First-principles data

* CaSe2 (C2/c): r²SCAN unit cell volume 311.7 Å³, number of formula units Z 4
* HfO5W (C2/m): AM05 unit cell volume (28 atoms) 394.5 Å³
* Ga5Sb4Bi (Cm): GGA-PBEsol unit cell volume (20 atoms) 584.3 Å³
* AuInSnTe4 (I-4): MACE-MPA-0 (machine-learned potential) unit cell volume 495.2 Å³, number of formula units Z 2
* spinel CdIn2Se4: MACE-MPA-0 (machine-learned potential) unit cell volume (56 atoms) 1545 Å³
* ZrNiCuAl (P63mc): HISS unit cell volume 118.5 Å³, number of formula units Z 2
* IrV7 (I4/mmm): r2SCAN+SOC unit cell volume 211.1 Å³, number of formula units Z 2
* Au2Mg2Y (I4/mmm): GGA-PBEsol unit cell volume (Z = 2) 209.3 Å³
* KLaO6Sn2 (P4/mmm): r²SCAN unit cell volume 133.8 Å³, number of formula units Z 1
* HfN6Ta2Zr3 (P-6m2): HSE unit cell volume 135.6 Å³, number of formula units Z 1
* antifluorite Mg2Sn: r²SCAN unit cell volume 307.6 Å³, number of formula units Z 4
* BeSiTe3 (C2/m): r2SCAN+rVV10 unit cell volume (Z = 4) 623.8 Å³
* CaMgPSbSr (Cmc2_1): r2SCAN+rVV10 unit cell volume 566.4 Å³, number of atoms in the cell 20
* PbVO3Cl (Pnma): revPBE+D3 unit cell volume 385.7 Å³, number of atoms in the cell 24, volume per atom 16.07 Å³
* Ba2Cu3O6Sm (P4/mmm): r2SCAN+U unit cell volume (Z = 1) 178.9 Å³, volume per atom 14.91 Å³
* Pb4SnS5 (C2/m): SevenNet-l3i5 (machine-learned potential) unit cell volume 533.7 Å³, number of atoms in the cell 20